First-principles data

Formula, Case, Theory, Remark, (1-/0) acceptor level above the valence band [eV], (2-/1-) double acceptor level above the valence band [eV], (2-/0) transition level above the valence band [eV]
"a-O-Zr (33.3 at.% Zr, balance O)", "zirconium-site magnesium, ⟨…⟩ over sites", r2SCAN, the same calculation in HSE06 failed its lab check; a learned potential made the glass, 0.94, 0.43, 0.69